At the r²SCAN with HSE06 band edges level, zinc substituting for magnesium in MgCN$_2$ (magnesium carbodiimide) (P6$_3$/mmc, No. 194) shows a (1-/0) CTL above the VBM of 4.67 eV and a (1-/0) CTL below the CBM of 0.30 eV. At the r²SCAN with HSE06 band edges level, N on O's site in MgCd3O4 (P-43m) shows a (0/1+) CTL above the VBM of 0.94 eV and a (0/1+) CTL below the CBM of 0.89 eV. At the HSE06 hybrid DFT level, a complex of a substitutional platinum impurity and a substitutional antimony impurity in Si (elemental silicon) (remark: at or just beyond a band edge in HSE06) shows a (1+/2+) CTL above the VBM of -0.07 eV and a (1+/2+) CTL below the CBM of 1.21 eV. According to HSE06 hybrid DFT, Y vacancy in YAl3N4 (Cm) has a (0/1+) CTL above the VBM of 1.33 eV, a (0/1+) CTL below the CBM of 2.41 eV, a (1-/0) CTL above the VBM of 2.24 eV, a (1-/0) CTL below the CBM of 1.50 eV, a (3-/1-) CTL above the VBM of 2.97 eV and a (3-/1-) CTL below the CBM of 0.77 eV. According to r²SCAN with HSE06 band edges, samarium substituting for lanthanum in tetragonal lanthanum oxide fluoride (remark: 4f levels left out) has a (1-/0) CTL above the VBM of 5.54 eV and a (1-/0) CTL below the CBM of 0.83 eV. According to r2SCAN meta-GGA, a complex of tin substituting for indium and a fluorine interstitial in cubic diindium trioxide (remark: Sn_In–F_i(+1) is lower with its parts further apart) has a (0/1+) CTL above the VBM of -0.01 eV. According to r²SCAN+rVV10 with HSE06 band edges, iodine substituting for selenium in Hg$_2$P$_2$Se$_6$ (C2/c, No. 15) (at (0.21, 0.11, 0.16), Wyckoff 8f) (remark: further charges may be stable) has a (1-/1+) CTL above the VBM of 1.32 eV and a (1-/1+) CTL below the CBM of 0.57 eV. According to HSE06 hybrid DFT, a sulfur vacancy in Cu$_2$La$_2$O$_2$STe (P4mm, No. 99) (remark: further charges may be stable) has a (2-/0) CTL above the VBM of 1.80 eV and a (2-/0) CTL below the CBM of 0.50 eV. At the r²SCAN with HSE06 band edges level, silicon substituting for phosphorus in 2-manganese tetraphosphide (P$\bar{1}$, No. 2) (Wyckoff position 2i (0.4, 0.3, 0.96)) shows a (1-/0) CTL above the VBM of 0.03 eV and a (1-/0) CTL below the CBM of 1.50 eV. At the r²SCAN with HSE06 band edges level, boron substituting for carbon in 24R-carborundum (Wyckoff position 3a (0, 0, 0.24)) shows a (0/1+) CTL above the VBM of 0.34 eV, a (0/1+) CTL below the CBM of 2.27 eV, a (1-/0) CTL above the VBM of 1.00 eV and a (1-/0) CTL below the CBM of 1.61 eV. When SiC (4H, P63mc) is measured, the defect level above the valence band is 647 meV (for B, acceptor, cubic site, photoluminescence) and the defect level above the valence band is 0.35 eV (for B, acceptor, shallow level). At the DD-RSH-CAM level, potassium substituting for barium in Ba$_2$HfS$_2$Se$_2$ (I4/mmm, No. 139) (remark: further charges may be stable) shows a (1-/0) CTL above the VBM of 0.24 eV and a (1-/0) CTL below the CBM of 1.49 eV. At the HSE06 hybrid DFT level, an oxygen vacancy in ekanite (Ca$_2$O$_{20}$Si$_8$Th) (16k position, fractional coordinates 0.05, 0.25, 0.37) (remark: further charges may be stable) shows a (0/2+) CTL above the VBM of 2.78 eV and a (0/2+) CTL below the CBM of 4.01 eV. At the HSE06 hybrid DFT level, carbon substituting for oxygen in 2H-CuO$_2$Y shows a (1-/0) CTL above the VBM of 2.14 eV, a (1-/0) CTL below the CBM of 1.80 eV, a (2-/1-) CTL above the VBM of 2.93 eV and a (2-/1-) CTL below the CBM of 1.02 eV. According to r²SCAN with HSE06 band edges, antisite niobium on the lead sublattice in ClNbO$_8$Pb$_2$Se$_2$ (P2$_1$, No. 4) (Wyckoff position 2a (0.31, 0.45, 0.52)) (remark: further charges may be stable) has a (1+/2+) CTL above the VBM of 2.62 eV. According to r²SCAN with HSE06 band edges, vanadium substituting for hafnium in FHfKS$_2$ (P2$_1$/m, No. 11) has a (0/1+) CTL above the VBM of 0.79 eV, a (0/1+) CTL below the CBM of 1.96 eV, a (1-/0) CTL above the VBM of 1.45 eV, a (1-/0) CTL below the CBM of 1.30 eV and a (2-/1-) CTL above the VBM of 2.71 eV. At the r²SCAN with HSE06 band edges level, a zinc vacancy in 8H-zinc monosulfide (Wyckoff site 2b, x = 1/3, y = 2/3, z = 0.12) (remark: further charges may be stable) shows a (2-/1-) CTL above the VBM of 1.32 eV and a (2-/1-) CTL below the CBM of 2.06 eV.